Calculated properties

| Crystal | Symmetry | System | Method | Result |
|---|---|---|---|---|
| potassium lithium copper arsenide (KLi2Cu3As2) | R-3m | - | r²SCAN+rVV10 | density 4.52 g/cm³; energy above competing phases 101 meV/atom; cohesive energy 3.18 eV/atom; states at Fermi level 0.26 per eV per atom |
| nickel phosphide (NiP) | Pbca | - | r2SCAN | density 5.96 g/cm³; cohesive energy 4.49 eV/atom; states at Fermi level 0.293 per eV per atom |
| ruthenium boride (RuB) | P-6m2 | - | r2SCAN | density 9.24 g/cm³; energy above competing phases -58 meV/atom; cohesive energy 6.60 eV/atom; states at Fermi level 0.25 per eV per atom |
| molybdenum beryllium boride (MoBeB) | Cmcm | - | r2SCAN | density 6.31 g/cm³; energy above competing phases 185 meV/atom; cohesive energy 5.43 eV/atom; states at Fermi level 0.42 per eV per atom |
| Tl3Mo3Se4 | P63/m | no spin | r2SCAN | density 7.68 g/cm³; cohesive energy 3.86 eV/atom; states at Fermi level 0.01 per eV per atom |
| Cs2SnAs2 | Ibam | - | r²SCAN+rVV10 | density 4.52 g/cm³; energy above competing phases -48 meV/atom; cohesive energy 2.83 eV/atom |
| Hg5SCl4 | P-1 | - | r²SCAN+rVV10 | density 7.41 g/cm³; energy above competing phases 16 meV/atom; cohesive energy 1.83 eV/atom |
| Ni3Cl8 | P-3m1 | - | r2SCAN | density 3.00 g/cm³; energy above competing phases 191 meV/atom; cohesive energy 2.92 eV/atom |
| Pd2PtSn3 | Cmcm | - | r2SCAN | density 10.49 g/cm³; energy above competing phases 10 meV/atom; cohesive energy 4.47 eV/atom; states at Fermi level 0.40 per eV per atom |
| YNi2Zn3 | P6/mmm | - | r²SCAN+rVV10 | density 7.50 g/cm³; energy above competing phases -17 meV/atom; cohesive energy 3.61 eV/atom; states at Fermi level 0.56 per eV per atom |
| Li2FeSiO4 | P2_1 | - | r²SCAN+U | density 3.21 g/cm³; energy above competing phases 26 meV/atom |
| LaPt2B2C | I4/mmm | - | r2SCAN | density 11.53 g/cm³; energy above competing phases 20 meV/atom; cohesive energy 6.60 eV/atom; states at Fermi level 0.34 per eV per atom |
| RbYO2 | R-3m | - | r2SCAN | density 5.01 g/cm³; energy above competing phases -116 meV/atom; cohesive energy 5.58 eV/atom |
| Sr4Se3O | Pm-3m | - | PBEsol | density 4.590 g/cm³; mean distance to the nearest neighbour 3.011 Å; lattice constant a 6.021 Å; mean distance from O to its 6 nearest neighbours 3.011 Å; mean distance from Se to its 6 nearest neighbours 3.011 Å |
| SrCo2P2 | I4/mmm | - | PBEsol | density 5.59 g/cm³; states at Fermi level 0.67 per eV per atom |
| FeGaAs2 | I-42d | - | r2SCAN | density 5.17 g/cm³; energy above competing phases 172 meV/atom; cohesive energy 3.42 eV/atom |
| Hg3GeS2F6 | P-3m1 | - | r²SCAN+D4 | density 6.47 g/cm³ |
| elpasolite Rb2NaYF6 | - | - | r2SCAN | density 3.83 g/cm³; energy above competing phases 3 meV/atom; cohesive energy 4.78 eV/atom |
| zirconium platinum antimonide (Zr3Pt3Sb4) | I-43d | - | r²SCAN+rVV10 | density 10.72 g/cm³; energy above competing phases 37 meV/atom; cohesive energy 5.66 eV/atom |
| LiIO2F2 | P2_1 | - | r²SCAN+rVV10 | density 4.18 g/cm³; energy above competing phases 24 meV/atom; cohesive energy 3.30 eV/atom |
| sodium gold sulfide (Na3AuS2) | R-3c | - | r²SCAN+rVV10 | density 4.02 g/cm³; energy above competing phases -19 meV/atom; cohesive energy 3.26 eV/atom |
| MoWN2 | P-6m2 | - | PBEsol | density 12.78 g/cm³; mean distance to the nearest neighbour 2.161 Å; lattice constant a 2.844 Å; lattice constant c 5.709 Å; mean distance from the Mo site to its 6 nearest neighbours 2.205 Å |
| sodium vanadium oxide (Na5V3O8) | F222 | - | r2SCAN | density 3.89 g/cm³; energy above competing phases 97 meV/atom; cohesive energy 4.91 eV/atom |
| KPbBrF2 | Cmcm | - | r²SCAN+rVV10 | density 5.51 g/cm³; cohesive energy 3.83 eV/atom |